{"formula": "KC2N3", "sg": "P2_1/c", "xc": "r²SCAN", "crystallographic density Dx [g/cm³]": 1.92, "formation energy ΔEcp relative to the most competing phases [meV atom⁻¹]": -2, "cohesion energy [eV per atom]": 5.33}
{"formula": "ScGaN2", "sg": "P4/nmm", "xc": "r²SCAN", "crystallographic density Dx [g/cm³]": 5.614, "nearest-neighbor distance averaged over all atoms [angstrom]": 2.064, "lattice parameter a [angstrom]": 3.142, "lattice parameter c [angstrom]": 8.549, "average distance from the Ga site to its 6 nearest neighbors [angstrom]": 2.167}
{"formula": "D019 MoCo3", "lab value": "a = 5.13, c = 4.119 Å (κ, MgCd3 type)", "xc": "GGA-PBEsol", "crystallographic density Dx [g/cm³]": 10.24, "nearest-neighbor distance averaged over all atoms [angstrom]": 2.460, "lattice parameter a [angstrom]": 5.036, "lattice parameter c [angstrom]": 4.028, "average distance from the Mo site to its 12 nearest neighbors [angstrom]": 2.514}
{"formula": "V3CrTlO8", "sg": "Cm", "xc": "r2SCAN+U", "crystallographic density Dx [g/cm³]": 6.08, "formation energy ΔEcp relative to the most competing phases [meV atom⁻¹]": 6}
{"formula": "AlInS2", "sg": "Pnma", "xc": "GGA-PBEsol", "crystallographic density Dx [g/cm³]": 3.719, "nearest-neighbor distance averaged over all atoms [angstrom]": 2.378, "lattice parameter a [angstrom]": 7.689, "unit cell dimension b [angstrom]": 3.681, "lattice parameter c [angstrom]": 13.00, "S-site bond distance averaged over the first neighbor shell [angstrom]": 2.282}
{"formula": "amorphous Zn-Al-Sn-O (cation ratio Zn:Al:Sn = 77:16:7)", "xc": "r2SCAN+rVV10", "remark": "a learned potential made the glass", "dens. [g/cm³]": 5.271, "elastic modulus [GPa]": 105.042, "avg. CN of cations": 4.324, "mean bond length [angstrom]": 1.960, "formation energy per atom (E_form) [eV per atom]": -1.888}
{"formula": "amorphous Fe-B-Co-W (14 at.% B, 13 at.% Co and 10 at.% W, balance Fe)", "xc": "r²SCAN", "remark": "a learned potential made the glass", "mass density ρm [g/cm³]": 9.21}
{"formula": "NiSmSb2", "sg": "P4/nmm", "xc": "r²SCAN", "crystallographic density Dx [g/cm³]": 8.18}
{"formula": "amorphous (Hf0.55Zr0.29Si0.16)O2", "xc": "r2SCAN+rVV10", "remark": "a learned potential made the glass", "dens. [g/cm³]": 7.181, "elastic modulus [GPa]": 136.025, "avg. CN of cations": 6.045, "mean bond length [angstrom]": 2.064, "formation energy per atom (E_form) [eV per atom]": -3.571}
{"formula": "TaFeSe3", "sg": "P2_1/m", "xc": "r2SCAN+rVV10", "crystallographic density Dx [g/cm³]": 7.19}
{"formula": "1T-ZrS2", "sg": "P-3m1", "lab value": "density = 3.82 g/cm³ (hexagonal, theoretical density)", "xc": "optB86b-vdW", "crystallographic density Dx [g/cm³]": 3.83, "formation energy ΔEcp relative to the most competing phases [meV atom⁻¹]": -40}
{"formula": "amorphous In-Zn-W-O (cation ratio In:Zn:W = 64:23:13)", "xc": "r2SCAN+rVV10", "remark": "a learned potential made the glass", "dens. [g/cm³]": 6.786, "elastic modulus [GPa]": 93.948, "avg. CN of cations": 5.336, "mean bond length [angstrom]": 2.093, "formation energy per atom (E_form) [eV per atom]": -1.837}
{"formula": "Sc6SnGeSe4", "sg": "C2/m", "xc": "r²SCAN", "crystallographic density Dx [g/cm³]": 5.004, "nearest-neighbor distance averaged over all atoms [angstrom]": 2.734, "lattice parameter a [angstrom]": 20.50, "unit cell dimension b [angstrom]": 3.910, "lattice parameter c [angstrom]": 6.815, "interaxial angle β in the conventional cell [deg]": 109.3}
{"formula": "amorphous Fe-P-B (14 at.% P and 13 at.% B, balance Fe)", "xc": "r²SCAN", "remark": "a learned potential made the glass", "dens. [g/cm³]": 7.036, "mean coordination": 11.905, "mean bond length [angstrom]": 2.490, "formation energy per atom (E_form) [eV per atom]": -0.087}
{"formula": "InAsO4", "sg": "Cmcm", "xc": "r²SCAN", "crystallographic density Dx [g/cm³]": 5.360, "nearest-neighbor distance averaged over all atoms [angstrom]": 1.753, "lattice parameter a [angstrom]": 5.587, "unit cell dimension b [angstrom]": 8.201, "lattice parameter c [angstrom]": 6.862}
{"formula": "amorphous Ca70Zr20Mg10", "xc": "r²SCAN", "remark": "a learned potential made the glass; the alloy has partly unmixed", "mass density ρm [g/cm³]": 2.18}